{"compound": "MgMn2(PO4)2", "space_group": "P1", "method": "r²SCAN+U", "effective density of valence states at 300 K [per cm³]": 6.7e+20, "distance to the next valence band of its spin [eV]": 0.51, "distance to the valence top of the other spin [eV]": 0.03}
{"compound": "BaYbSi4N7", "space_group": "P6_3mc, #186", "method": "DFT (r2SCAN)", "effective density of valence states at 300 K [per cm³]": 2.3e+20, "distance to the next valence band of its spin [eV]": 0.18, "distance to the valence top of the other spin [eV]": 0.03}
{"compound": "Ca2ZrVO6", "space_group": "P21/c", "method": "r²SCAN+U", "effective density of valence states at 300 K [per cm³]": 4.2e+20, "distance to the next valence band of its spin [eV]": 0.00, "distance to the valence top of the other spin [eV]": 1.64}
{"compound": "C14H18N2Ni2O14", "space_group": "P-1", "method": "r²SCAN+U+rVV10", "effective density of valence states at 300 K [per cm³]": 5.5e+20, "distance to the next valence band of its spin [eV]": 0.16}
{"compound": "Rb3La2NpSe6", "space_group": "C2/m", "method": "r²SCAN+rVV10", "effective density of valence states at 300 K [per cm³]": 1.6e+20, "distance to the next valence band of its spin [eV]": 0.00, "distance to the valence top of the other spin [eV]": 1.25}
{"compound": "ZnIn2CrO6", "space_group": "P1, #1", "method": "r²SCAN+U", "effective density of valence states at 300 K [per cm³]": 3e+20, "distance to the next valence band of its spin [eV]": 0.13, "distance to the valence top of the other spin [eV]": 0.45}
{"compound": "K2IrH2F8", "space_group": "P2_1/c, #14", "method": "DFT (r2SCAN)", "effective density of valence states at 300 K [per cm³]": 9.8e+20, "distance to the next valence band of its spin [eV]": 0.00, "distance to the valence top of the other spin [eV]": 0.26}
{"compound": "AgVBr4", "space_group": "C2/c, #15", "method": "r²SCAN+U+rVV10", "effective density of valence states at 300 K [per cm³]": 8.1e+19, "distance to the next valence band of its spin [eV]": 0.00, "distance to the valence top of the other spin [eV]": 0.06}